La1 Sb1 Sr1 Te1 (space group R3m), point defect Zr_La; HSE06; trap level Et − Ev (0/1+): 0.90 eV; trap depth Ec − Et (0/1+): 0.01 eV